Within DFT-r2SCAN, Ni3ZnB2 in C2/m is found to have a states at the Fermi level per eV per atom of its element (Ni 3d) of 0.39, a states at the Fermi level per eV per atom of its element (Zn 3d) of 0.008 and a states at the Fermi level per eV per atom of its element (B 2p) of 0.19.
Within r2SCAN + spin-orbit coupling, CaMg6ZnO8 in P4/mmm is found to have a valence spin splitting of 0.00 meV, a valence spin splitting coefficient α of 0.00 eV Å, a conduction spin splitting of 0.00 meV and a conduction spin splitting coefficient α of 0.00 eV Å.
Within DFT-HSE06, the point defect F_{O} in 2H-cuprous aluminate is found to have a transition level above valence band (+1/0) of 2.81 eV, a transition level below conduction band (+1/0) of 0.68 eV, a transition level above valence band (0/-1) of 3.36 eV and a transition level below conduction band (0/-1) of 0.13 eV.
Within r2SCAN+rVV10, C16H12O2 in P21 is found to have a bulk over shear modulus of 2.38, a longitudinal sound speed of 3.77 km/s, a transverse sound speed of 1.96 km/s, a mean sound speed of 2.19 km/s, a Debye temperature of 309 K and a minimum lattice thermal conductivity of 0.96 W/(m K).
Within DFT-HSE06, Mg2InWO6 in P1 is found to have a sizes of the largest moments within atomic spheres (W) of 0.40 μB.
V2NbMoTe8 in Pmm2 was studied in rVV10, where its density of states within about 0.4 eV of the Fermi level equals 0.582 states/eV per atom, its spin polarisation near the Fermi level equals -4.32 % and its largest spin moment on one atom equals 1.038 μB.
V12Sn3Si in Pmmm was studied in DFT-r2SCAN, where its mean Bader basin volume (V) equals 12.5 Å³, its mean Bader basin volume (Sn) equals 22.2 Å³ and its mean Bader basin volume (Si) equals 18.2 Å³.
Within DFT-r2SCAN, a ZnSO4·H2O(010) slab in C2/c (terminated by 2 O, with 2 H beneath) is found to have a filled surface states above valence top of 0.67 eV, an empty surface states below conduction bottom of 0.32 eV and a tensile surface stress averaged over directions of 1.7 N/m.
Within r2SCAN with HSE06 band edges, the point defect N_{O} in Sr2Hf3O8 in C2/m (4i site at (0.1, 0, 0.41), under the growth conditions most favorable for the defect) (remark: further charges may be stable) is found to have a formation energy with Fermi level at valence band top (charge 0) of 2.19 eV and a formation energy with Fermi level at valence band top (charge -1) of 4.30 eV.
Within r2SCAN+rVV10, Sr3IrZn3 in Cmcm is found to have a net moment of 0.00 μB/atom.
Within DFT-r2SCAN, MgPt3B in R-3m is found to have a shear modulus of 63.0 GPa, a Young's modulus of 168 GPa, a Poisson ratio of 0.33, a density of 14.1 g/cm³, a hydrostatic bulk modulus of 161 GPa and a universal anisotropy index of 0.88.
FeTi(PO4)2 in P21/m was studied in r2SCAN+U, where its elastic constant (C46) equals 0.1 GPa.
Within DFT-r2SCAN, Ta2AlC MAX phase in P63/mmc (at 300 K) is found to have a median speed (heat carriers along the best direction) of 1.9 km/s and a median lifetime (heat carriers along the best direction) of 43 ps.
LaMg10Pd2 in Fmmm was studied in DFT-r2SCAN, where its states at the Fermi level per eV per atom of its element (La 5d) equals 1.79, its states at the Fermi level per eV per atom of its element (La 4f) equals 0.10 and its states at the Fermi level per eV per atom of its element (Pd 4d) equals 0.15.
Within DFT-r2SCAN, YbMnGe in P-62m is found to have a sizes of spin moments (with spin-orbit coupling, Yb) of 0.18 μB and a sizes of spin moments (with spin-orbit coupling, Mn) of 3.95 μB.
Within r2SCAN+rVV10, La8InBi5 in I-4 is found to have a field gradient Vzz (In) of 0.59 ×10²¹ V/m², a field gradient's asymmetry (In) of 0.00, a quadrupole coupling size (In) of 11.1 MHz and a highest NQR line (In) of 1.84 MHz.